Computed values

At the r²SCAN level, Li3Cr3Te4I4 (R3m) shows a calculated Eg^dir of 0.60 eV.